* Li4Ca(O2)3 (P-6c2): r2SCAN+rVV10 unit-cell volume (Z = 2) 228.1 Å³
* Nb₆Zn₇ (R3̄m): r2SCAN unit-cell volume (hexagonal axes, 39 atoms) 602.2 Å³
* rock salt niobium(IV) carbide (Fm3̄m): PBE unit-cell volume 91.52 Å³, number of atoms in the cell 8
* PtCu (Pm-3m): MACE-MPA-0 (machine-learned potential) unit-cell volume 27.61 Å³, number of atoms in the cell 2
* Sc₃Zr₂CN₄ (R3̄m): r2SCAN unit-cell volume (hexagonal axes) 356.1 Å³, number of formula units Z 3
* columbite titanium(IV) oxide: Buckingham (force field) unit-cell volume (12 atoms) 120.1 Å³, volume per atom 10.01 Å³
* TiTa₃C₂ (P2₁/c): r2SCAN unit-cell volume (Z = 4) 326.6 Å³
* Ni2MnIn (Fm-3m): PBE unit-cell volume 222.6 Å³, number of atoms in the cell 16